First-principles data

| Compound | Symmetry | Method | Result |
|---|---|---|---|
| D0a NbNi3 | - | r2SCAN+rVV10 | unit cell volume (Z = 2) 95.44 Å³; volume per atom 11.93 Å³ |
| rutile WO2 | No. 136 | GGA-PBE | unit-cell volume 67.81 Å³; number of formula units Z 2 |